Calculated properties

DFT-r2SCAN predicts that Co10AlB3 (space group Fm-3m, No. 225) has a volume of the conventional unit cell of 1107 Å³ and a number of atoms in the cell of 112.
DFT-r2SCAN gives La3Ga4 (space group Immm, No. 71) a volume of the conventional unit cell of 368.8 Å³ and a number of formula units Z of 2.
DFT-PBEsol predicts that 2H-CuScO2 has a volume of the conventional unit cell (Z = 2) of 100.9 Å³.
MACE-MPA-0 (machine-learned potential) gives In2GaBN4 (space group P3m1, No. 156) a volume of the conventional unit cell (8 atoms) of 98.56 Å³.
DFT-r2SCAN predicts that KCuZnTe2 (space group Pnma, No. 62) has a volume of the conventional unit cell of 530.4 Å³ and a number of formula units Z of 4.
SG4 predicts that Ca6SnSiO2 (space group P4/mmm, No. 123) has a volume of the conventional unit cell of 211.6 Å³ and a number of formula units Z of 1.
PET-OMAD-S (machine-learned potential) gives LiAg3Cl4 (space group I-42m, No. 121) a volume of the conventional unit cell (16 atoms) of 384.0 Å³.
HSEsol gives AgMnSe2 (space group I-42d, No. 122) (remark: not the ground state; doubtful: it relaxed to a cell whose proportions differ from the given one's by over 8%) a volume of the conventional unit cell of 391.1 Å³ and a number of atoms in the cell of 16.
r2SCAN+rVV10 predicts that KNaZn2H2Te2 (space group P2_1/m, No. 11) has a volume of the conventional unit cell of 387.5 Å³ and a number of atoms in the cell of 16.
r2SCAN+rVV10 predicts that KRu4Ga2As2 (space group I4/mmm, No. 139) has a volume of the conventional unit cell of 314.3 Å³ and a number of formula units Z of 2.
r2SCAN+rVV10 gives Tl3NdPm2S6 (space group C2/m) a volume of the conventional unit cell of 656.6 Å³, a number of formula units Z of 2 and a volume per atom of 27.36 Å³.
PET-OMAD-S (machine-learned potential) gives HfSn2PtS8 (space group C2/m) a volume of the conventional unit cell (Z = 2) of 528.0 Å³.
DFT-r2SCAN gives Ir4CuB2 (space group Immm, No. 71) a volume of the conventional unit cell of 166.9 Å³, a number of atoms in the cell of 14 and a volume per atom of 11.92 Å³.
r2SCAN+U gives Sr2VO(PO4)2 (space group Cc, No. 9) a volume of the conventional unit cell of 674.8 Å³, a number of formula units Z of 4 and a volume per atom of 12.05 Å³.
MACE-MPA-0 (machine-learned potential) predicts that Cu3Ag3Sn2 (space group R3m, No. 160) has a volume of the conventional unit cell (hexagonal axes) of 410.3 Å³ and a number of atoms in the cell of 24.
GFN1-xTB (tight binding) predicts that face-centered cubic Pt has a volume of the conventional unit cell (4 atoms) of 69.09 Å³.